BiAs (space group No. 160) was studied in PET-OMAD-S (machine-learned potential), where its unit cell volume (hexagonal axes) equals 164.4 Å³, its number of atoms in the cell equals 6 and its volume per atom equals 27.40 Å³.

Within GGA-PBE, CuEr₂Ge₄O₁₂ (space group No. 2) is found to have a unit cell volume (Z = 1) of 257.1 Å³ and a volume per atom of 13.53 Å³.

Cu₂Pt₃W (space group No. 123) was studied in GGA-PBEsol, where its unit cell volume (6 atoms) equals 83.22 Å³.

Within r2SCAN+rVV10, Ge₂I₃Br (space group No. 12) is found to have a unit cell volume (24 atoms) of 826.3 Å³.

CoMnSb (space group No. 131) was studied in r²SCAN, where its unit cell volume equals 101.3 Å³ and its number of atoms in the cell equals 6.

LaCs₃F₆ (space group No. 14) was studied in r²SCAN, where its unit cell volume equals 508.4 Å³ and its number of formula units Z equals 2.

Within SevenNet-l3i5 (machine-learned potential), CdAl2SiO6 (space group P-6m2) (remark: doubtful: it relaxed to a cell whose proportions differ from the given one's by over 8%) is found to have a unit cell volume of 122.9 Å³ and a number of formula units Z of 1.

Sn₂STe (space group No. 8) was studied in GGA-PBEsol, where its unit cell volume equals 216.8 Å³ and its number of formula units Z equals 2.

Within SevenNet-l3i5+D3(BJ) (machine-learned potential), ZrSiO₄ (space group No. 187) is found to have a unit cell volume (12 atoms) of 286.4 Å³.

Ta3VCo2 (space group Fmm2) was studied in r²SCAN, where its unit cell volume (24 atoms) equals 351.1 Å³ and its volume per atom equals 14.63 Å³.

Within r2SCAN+D3(BJ), C₆H₉BF₃NO (space group No. 14) is found to have a unit cell volume of 737.5 Å³ and a number of atoms in the cell of 84.

Within r²SCAN, Heusler Ru₂VSi (remark: not the ground state) is found to have a unit cell volume of 205.3 Å³, a number of formula units Z of 4 and a volume per atom of 12.83 Å³.

Within r2SCAN+rVV10, K₂Sb₂B₂O₇ (space group No. 164) is found to have a unit cell volume (13 atoms) of 174.1 Å³.

β-SrSi₂ (space group No. 141) was studied in r²SCAN, where its unit cell volume equals 273.2 Å³ and its number of atoms in the cell equals 12.

ZrSbP₃O₁₂ (space group No. 161) was studied in r²SCAN, where its unit cell volume (hexagonal axes) equals 1470 Å³, its number of atoms in the cell equals 102 and its volume per atom equals 14.41 Å³.

C10H8CdClN3O2 (space group P-1) was studied in r2SCAN+rVV10, where its unit cell volume equals 546.5 Å³ and its number of formula units Z equals 2.

Within r²SCAN, Hf₂Sc₆N₇ (space group No. 164) is found to have a unit cell volume of 182.7 Å³, a number of formula units Z of 1 and a volume per atom of 12.18 Å³.

PtZnLa₂O₆ (space group No. 148) was studied in TM, where its unit cell volume (hexagonal axes) equals 376.2 Å³, its number of atoms in the cell equals 30 and its volume per atom equals 12.54 Å³.

Within GGA-PBE, Sc2NbO5 (space group Cmc21) is found to have a unit cell volume of 428.9 Å³ and a number of formula units Z of 4.

Within PET-MAD-S 1.6 (machine-learned potential), Ga₄NAs₃ (space group No. 25) is found to have a unit cell volume of 155.5 Å³, a number of atoms in the cell of 8 and a volume per atom of 19.44 Å³.

PrAuPb (space group P63mc) was studied in PET-OMat-S (machine-learned potential), where its unit cell volume equals 162.4 Å³ and its number of atoms in the cell equals 6.

Within r²SCAN, A-La₂O₃ is found to have a unit cell volume (5 atoms) of 82.16 Å³ and a volume per atom of 16.43 Å³.

Within r²SCAN, Al₄Zr₆N₃ (space group No. 63) is found to have a unit cell volume (Z = 12) of 2441 Å³.

Within HSE, V₄C₂AsSe (space group No. 187) is found to have a unit cell volume of 93.65 Å³ and a number of atoms in the cell of 8.

SnGeC₄ (space group No. 164) was studied in SevenNet-l3i5 (machine-learned potential), where its unit cell volume (12 atoms) equals 138.3 Å³.

Within r²SCAN, MgPb₂Se₃ (space group No. 71) is found to have a unit cell volume (12 atoms) of 319.4 Å³.

Within GGA-PBEsol, orthorhombic NbKO₃ is found to have a unit cell volume of 128.2 Å³, a number of atoms in the cell of 10 and a volume per atom of 12.82 Å³.

Zr5W (space group C2/m) was studied in r2SCAN+SOC, where its unit cell volume (12 atoms) equals 262.5 Å³.

Ba3Y4O9 (space group R32) was studied in r2SCAN0, where its unit cell volume (hexagonal axes) equals 808.8 Å³ and its number of atoms in the cell equals 48.

Within r²SCAN, TiMoC2 (space group R-3m) is found to have a unit cell volume (hexagonal axes) of 122.0 Å³ and a number of atoms in the cell of 12.

La2InTe (space group Imma) was studied in MACE-MPA-0 (machine-learned potential), where its unit cell volume (32 atoms) equals 1125 Å³.

CeNi5 (space group P6/mmm) was studied in r²SCAN, where its unit cell volume (Z = 1) equals 80.34 Å³.